DFT results

We ran DFT (r2SCAN) on La₂Mg₃Ru₂ (C2/m, monoclinic) and found that its absorption of a small sphere in water (400 to 700 nm) is 14 μm²/μm³ and its absorption of a small sphere in water (700 to 1350 nm) is 4.5 μm²/μm³.